DFT results

We ran r2SCAN+rVV10 on C16H18ClNO (P-1) and found that its magnitude of e²qQ/h at the N site is 3.93 MHz, its highest N NQR frequency is 3.06 MHz, its EFG Vzz (Cl) is 34.7 ×10²¹ V/m², its EFG asymmetry parameter η at the Cl site is 0.09, its magnitude of e²qQ/h at the Cl site is 68.6 MHz and its highest Cl NQR frequency is 34.4 MHz.